First-principles data

| Crystal | Space group | Case | Theory | Result |
|---|---|---|---|---|
| Ta2MoTe6 | C2/m | - | r2SCAN+rVV10 | mean Bader charge on tantalum atoms 1.32 e; mean Bader charge on molybdenum atoms 0.53 e; mean Bader charge on tellurium atoms -0.53 e |
| CaFe2Cl8 | C2/c | - | r2SCAN+U+rVV10 | calcium electric field gradient (Vzz) -0.192 ×10²¹ V/m²; EFG asymmetry (Ca) 0.63; unsigned quadrupole coupling constant (QCC) of Ca 0.189 MHz; max. NQR freq. (Ca) 0.039 MHz; iron electric field gradient (Vzz) -4.59 ×10²¹ V/m²; EFG asymmetry (Fe) 0.50 |
| wurtzite GaN | P63mc | Mn on Ga's site next to Si on Ga's site | HSE06 hybrid DFT | total magnetization for charge state q = +2 3 μ_B; total magnetization for charge state q = +1 4 μ_B; total magnetization for charge state q = 0 5 μ_B |
| beta-TeI | C2/m | at 300 K | r2SCAN+rVV10 | median free path of the heat carriers 6.9 nm; median group velocity vg of the heat carriers 1.2 km s⁻¹; median relaxation time of heat-carrying phonons 6.9 ps |